First-principles data

Formula & Symmetry & Functional & Remark & Result \\
\hline
orthorhombic NdOCl & Cmme & PBEsol & - & magnetic moment 0.00 μB/formula unit \\
monoclinic CrMnRu₂ & C2/m & r2SCAN & another spin order may be lower & net moment per formula unit 5.23 μB \\
orthorhombic Co₃Ir & Pnma & r2SCAN & - & total spin moment per formula unit 6.18 μB \\
Pd3Tl & P63/mmc & r2SCAN & - & magnetic moment 0.00 μB per formula unit \\
CsPbSb & Imm2 & r2SCAN & - & magnetic moment 0.00 μB/formula unit \\
CaGa12O19 & P63mc & HSE06 & - & magnetic moment 0.00 μB per formula unit \\
K3Ni2P2 & C2/m & r2SCAN+rVV10 & - & total magnetic moment per formula unit 0.00 μB \\
rhombohedral MgB₂N₂ & R3̄m & r2SCAN & - & net magnetic moment 0.00 μB/formula unit \\
PaReCo & Imma & r2SCAN & - & magnetic moment per formula unit 0.00 μB \\
cubic La₃Pt₆Ga₂ & Im3̄m & r2SCAN & - & magnetic moment 0.90 μB per formula unit \\
Ag3InF8 & P1 & r2SCAN & - & magnetic moment 0.00 μB/formula unit \\
orthorhombic CuCl & Pnnm & r2SCAN+rVV10 & - & magnetic moment per formula unit 0.00 μB \\
Mg8Mn3O11 & R-3m & HSE06 & - & magnetic moment 0.00 μB per formula unit \\
monoclinic AgHgAsS₃ & Cc & HSE06 & - & magnetic moment 0.00 μB per formula unit \\
tetragonal LiBaPO₄ & I4̄ & r2SCAN & - & magnetic moment per formula unit 0.00 μB \\
tetragonal InZr₂SbTe₂ & P4̄m2 & r2SCAN & - & magnetic moment 0.00 μB/formula unit \\